| formula | space group | method | result |
|---|---|---|---|
| SrMg2PtZn | I4mm | PBEsol | cell volume V 224.0 Å³; number of formula units Z 2 |
| C34H32CoN6O6 | P-1 | r2SCAN+rVV10 | unit cell volume 730.8 Å³; number of atoms in the cell 79 |
| sodalite-type Ca4Al6WO16 | I-43m | MS2 | unit cell volume 821.3 Å³; number of formula units Z 2 |
| Sn2GeSi | P-4m2 | r2SCAN | unit cell volume 111.7 Å³; number of formula units Z 1 |
| KNaReH9 | P-62m | r2SCAN+rVV10 | cell volume V 361.8 Å³; number of atoms in the cell 36 |
| Sc4NiPt3 | Pmmm | r2SCAN | volume of the conventional unit cell (Z = 1) 137.8 Å³ |
| TiRh | R-3m | revPBE | unit cell volume (hexagonal axes) 94.06 Å³; number of atoms in the cell 6 |
| TaVO5 | Pm | PET-MAD-S 1.6+D3(BJ) (machine-learned potential) | volume of the conventional unit cell 86.40 Å³; number of atoms in the cell 7; volume per atom 12.34 Å³ |
| CrWO4 | P21/c | r2SCAN+U | cell volume V 256.3 Å³; number of formula units Z 4; volume per atom 10.68 Å³ |
| orthorhombic calcium zirconate | - | r2SCANh | unit cell volume 256.6 Å³; number of formula units Z 4 |
| Ba3MgTe4 | P-421c | r2SCAN | unit cell volume (16 atoms) 605.8 Å³ |
| RuVO3 | R3c | PET-OMat-S (machine-learned potential) | cell volume (hexagonal axes, Z = 6) 314.4 Å³ |
| Hf3WAl2 | P-3m1 | MACE-MPA-0 (machine-learned potential) | cell volume V 109.7 Å³; number of atoms in the cell 6 |
| TaRuNiAl | P4mm | PET-OMat-S (machine-learned potential) | conventional cell volume 56.91 Å³; number of atoms in the cell 4 |
| α-mercury sulfide | - | LDA | unit cell volume (6 atoms) 121.1 Å³; volume per atom 20.19 Å³ |
| tritin tetroxide | P21/c | rev-vdW-DF2 | unit cell volume (14 atoms) 235.1 Å³ |
| Nb2BN | R-3m | r2SCAN | unit-cell volume (hexagonal axes, Z = 6) 271.7 Å³; volume per atom 11.32 Å³ |
| SrP6 | Pm-3m | PBEsol | volume of the conventional unit cell 182.5 Å³; number of formula units Z 1; volume per atom 26.08 Å³ |
| sodium arsenide | P63/mmc | PBEsol | volume of the conventional unit cell (Z = 2) 198.2 Å³ |
| Mg4TiSnO8 | P-1 | PBEsol | unit-cell volume 170.3 Å³; number of atoms in the cell 14 |
| cesium hexafluorostannate | P-3m1 | PBE | volume of the conventional unit cell 187.9 Å³; number of formula units Z 1 |
| AlIn2Ga2Sb5 | P1 | PBEsol | unit cell volume 309.8 Å³; number of formula units Z 1 |
| CeMoC2 | Pnma | r2SCAN | cell volume (16 atoms) 216.2 Å³ |
| ScCu4Sn | F-43m | HSE06 | volume of the unit cell 359.0 Å³; number of atoms in the cell 24 |